DFT results

DFT-r2SCAN predicts that Pd<sub>5</sub>AlGe (112) (No. 123) (terminated by 2 Pd, with PdAlGe beneath) has an E<sub>surf</sub> of 1.44 J/m^2.

DFT-HSE06 gives La<sub>2</sub>NBi (100) (No. 129) (11.9 Å film) (remark: doubtful: it includes the strain energy of another functional's geometry) an E<sub>surf</sub> of 0.86 J/m^2.

r2SCAN+U+rVV10 gives Rb<sub>2</sub>CoCl<sub>4</sub> (001) (No. 62) (Rb-terminated, with 2 Cl, pattern: 2 of 2 that end so beneath) an E<sub>surf</sub> of 0.18 J/m^2.

DFT-PBEsol predicts that Cu<sub>2</sub>HgSiS<sub>2</sub>Se<sub>2</sub> (110) (No. 42) (5.6 Å film) has an E<sub>surf</sub> of 0.36 J/m^2.

DFT-r2SCAN predicts that YRhGe<sub>2</sub> (111) (No. 63) has an E<sub>surf</sub> of 1.18 J/m^2.

MS-PBEl gives Ag<sub>3</sub>Te (111) (No. 221) (9.8 Å film) (remark: doubtful: it includes the strain energy of another functional's geometry) an E<sub>surf</sub> of 0.42 J/m^2.

PET-MAD-S 1.6 (machine-learned potential) predicts that YRh<sub>2</sub>Zn<sub>2</sub> (100) (No. 127) (10.8 Å film) has an E<sub>surf</sub> of 1.84 J/m^2.

DFT-r2SCAN predicts that TaVMo (031) (No. 74) has an E<sub>surf</sub> of 3.35 J/m^2.

DFT-PBEsol gives HfMnAu<sub>4</sub> (101) (No. 123) (9.6 Å film) an E<sub>surf</sub> of 1.85 J/m^2.

DFT-r2SCAN gives the (100) surface of ErMoB4 (Pbam) (ending in B (out of ErMoB) over B, ErMo (out of ErMoB) and B) an E<sub>surf</sub> of 2.98 J/m^2.

DFT-PBEsol predicts that Cd<sub>3</sub>HgSe<sub>4</sub> (010) (No. 31) (14.9 Å film) has an E<sub>surf</sub> of 0.24 J/m^2.

DFT-r2SCAN predicts that Cd<sub>2</sub>Sn<sub>2</sub>Sb<sub>3</sub>N (001) (No. 5) has an E<sub>surf</sub> of 0.41 J/m^2.

DFT-r2SCAN predicts that CsCl-type LaMg (211) (remark: perhaps lowered by a distortion) has an E<sub>surf</sub> of 0.91 J/m^2.

r2SCAN+rVV10 gives LaSbS (111) (No. 11) an E<sub>surf</sub> of 0.76 J/m^2.

DFT-r2SCAN predicts that the (210) surface of B20 CoSi (P213) (no spin) has an E<sub>surf</sub> of 2.25 J/m^2.

DFT-r2SCAN predicts that Nb<sub>3</sub>W<sub>2</sub>B<sub>6</sub> (081) (No. 65) has an E<sub>surf</sub> of 2.72 J/m^2.